formula, space group, case, method, CO adsorption energy (HSE06) [eV]
CuZn2ScS4 (copper zinc scandium sulfide), "I-42m, no. 121", "(101) slab, slab: large", the study of adsorption in HSE06 (starting from r2SCAN's structures), -0.55
CoSiTe, P21/c, "(100) surface, slab: large", the study of adsorption in HSE06 (starting from r2SCAN+rVV10's structures), -1.73